Simulation summary

Formula, Symmetry, Method, Remark, Result
InAlSb2, I-42d, r2SCAN+rVV10 and r2SCAN, signs depend on the cell's orientation, piezoelectric stress coefficient (e14) -0.07 C/m²; piezoelectric stress coefficient (e36) -0.10 C/m²
cubic Hf₃SiO₈, No. 215, r2SCAN meta-GGA, signs depend on the cell's orientation, piezoelectric stress coefficient (e14) -1.57 C/m²